2H-SnS2 (P-3m1), temperature: 600, bands: hse06, carriers: holes, doping: 19
functional: perturbation theory (r2SCAN)
ε∞ (AMSET input): 6.7

CaPb4Se5 (R-3m)
functional: perturbation theory (r2SCAN)
ε∞ (AMSET input): 12.2

GeSi7 (P-43m)
functional: perturbation theory (r2SCAN)
ε∞ (AMSET input): 12.0

TiGeO3 (R-3)
functional: perturbation theory (r2SCAN+U)
ε∞ (AMSET input): 5.5

Te2Se (P2/c), temperature: 300, bands: hse06, carriers: holes, doping: 19
functional: perturbation theory (r2SCAN)
ε∞ (AMSET input): 11.6

PbSnS2 (P21/m), temperature: 600, bands: hse06, carriers: electrons, doping: 19
functional: perturbation theory (r2SCAN)
ε∞ (AMSET input): 11.8

TlPt2Se3 (P-3m1), temperature: 900, bands: hse06, carriers: holes, doping: 19
functional: perturbation theory (r2SCAN)
ε∞ (AMSET input): 19.5

PbGe2Te3 (P3m1), temperature: 900, bands: hse06, carriers: electrons, doping: 19
functional: perturbation theory (r2SCAN)
ε∞ (AMSET input): 32.6

BiSb3Te6 (Pm)
functional: perturbation theory (r2SCAN)
ε∞ (AMSET input): 32.7

GaAlTe3 (Cc)
functional: perturbation theory (r2SCAN)
ε∞ (AMSET input): 8.6

TlBiSe2 (R-3m)
functional: perturbation theory (r2SCAN)
ε∞ (AMSET input): 16.6

Ag2In2SiSe6 (Cc)
functional: perturbation theory (r2SCAN)
ε∞ (AMSET input): 7.3